Calculated properties

kyanite-type Al$_{2}$GeO$_{5}$, aluminum interstitial (Al$_{\mathrm{i}}$), in the growth limit that most favours this defect; r2SCAN with HSE06 band edges (remark: further charges may be stable); defect formation energy with E$_{F}$ halfway between the VBM and CBM 3.52 eV
monoclinic strontium cobalt iridium oxide Sr$_{3}$CoIrO$_{6}$ [C2/c]; r2SCAN+U; E$_{hull}$ 0.0 meV/atom; mass per unit volume 6.80 g/cm³; formation energy E$_{f}$ calculated with spin–orbit coupling (SOC) -2.285 eV per atom
V6GaAs [Pm-3]; r2SCAN+SOC; spin magnetization 0.13 T
monoclinic Pd$_{5}$Pt intermetallic [C2/m]; r²SCAN; Pd 4d contribution to N(E$_{F}$) in states per eV per Pd atom 1.30; Pt 5d contribution to N(E$_{F}$) in states per eV per Pt atom 1.34
orthorhombic Ta$_{6}$MoW$_{4}$Ir intermetallic [Imm2]; PBEsol; formation energy from the elements -0.23 eV per atom
tetragonal RhPt$_{4}$Zn$_{5}$ intermetallic [P4/mmm]; r²SCAN; spectral reflectance R(λ) at 450 nm 48 %; spectral reflectance R(λ) at 550 nm 57 %; spectral reflectance R(λ) at 633 nm 60 %; spectral reflectance R(λ) at 650 nm 61 %
hexagonal ScCo$_{2}$ intermetallic [P6$_{3}$/mmc]; r²SCAN; mass per unit volume 6.55 g/cm³
orthorhombic calcium ytterbium silver silicide CaYbAgSi$_{3}$ [Fmmm]; r²SCAN; Ca 3d contribution to N(E$_{F}$) in states per eV per Ca atom 0.29; Yb 5d contribution to N(E$_{F}$) in states per eV per Yb atom 0.31; Yb 4f contribution to N(E$_{F}$) in states per eV per Yb atom 0.81; Ag 4d contribution to N(E$_{F}$) in states per eV per Ag atom 0.029; Si 3p contribution to N(E$_{F}$) in states per eV per Si atom 0.15
C2/m CuAl(10$\bar{1}$) deposited on I4/mmm La$_{2}$BiO$_{2}$(103); r2SCAN+rVV10; work of separation 1.72 J m-2; shortest distance across the interface 1.81 Å; interfacial contact potential 0.521 eV
rhombohedral Ba$_{2}$AuZn intermetallic [R3m]; r2SCAN+rVV10; V/N 38.8 A^3/atom
rhombohedral CaGe(BO$_{3}$)$_{2}$ [R$\bar{3}$], fluorine on the oxygen site (FO); HSE06; (-1/+1) level relative to the valence band maximum 4.81 eV; (-1/+1) level's depth below the conduction band minimum 1.89 eV
orthorhombic YNi$_{2}$Al intermetallic [Pmma]; r²SCAN; Y 4d contribution to N(E$_{F}$) in states per eV per Y atom 0.45; Ni 3d contribution to N(E$_{F}$) in states per eV per Ni atom 0.48; Al 3p contribution to N(E$_{F}$) in states per eV per Al atom 0.34
orthorhombic titanium niobium cobalt germanide Ti$_{2}$NbCo$_{4}$Ge$_{4}$ [Immm]; PET-OMAD-S (machine-learned potential); V/N 13.3 A^3/atom
trigonal BaPdAsO$_{6}$ [P312]; r²SCAN; average Bader charge of Ba 1.71 e; average Bader charge of Pd 1.61 e; average Bader charge of As 2.85 e; average Bader charge of O -1.03 e
triclinic Ba(AsF$_{6}$)$_{2}$ [P1]; r2SCAN+rVV10 and r2SCAN (remark: signs depend on the cell's orientation); piezoelectric constant e$_{11}$ -0.02 C m⁻²; piezoelectric constant e$_{12}$ 0.01 C m⁻²; piezoelectric constant e$_{13}$ -0.04 C m⁻²; piezoelectric constant e$_{14}$ -0.01 C m⁻²; piezoelectric constant e$_{15}$ 0.05 C m⁻²; piezoelectric constant e$_{16}$ -0.07 C m⁻²
cubic TaFe$_{4}$Sn intermetallic [F$\bar{4}$3m]; r²SCAN; density of states at the Fermi level with spin-orbit coupling 0.26 per eV per atom